Computed values

La2MnFeO6 in P-1, No. 2 by r2SCAN+U => Mn–O nearest-neighbor distance 1.91 Å, Fe–O nearest-neighbor distance 2.02 Å, La–O nearest-neighbor distance 2.41 Å
Pt3Si–a-Al2O3 interface by r2SCAN (remark: a learned potential made the glass) => separated-electrode WF 5.137 eV, work per unit area to separate the interface without relaxation 1.319 J/m2
Sr3Ta2O8 in R-3m, No. 166, holes by HSE06+SOC => highest power factor normalised by the relaxation time at 300 K 26 ×10¹⁰ W/(m K² s), highest power factor normalised by the relaxation time at 600 K 31 ×10¹⁰ W/(m K² s), highest power factor normalised by the relaxation time at 900 K 32 ×10¹⁰ W/(m K² s)
Al6Te2Se3S in P3m1, No. 156 by r2SCAN+D3(BJ) => conduction-band effective mass 0.44 m_e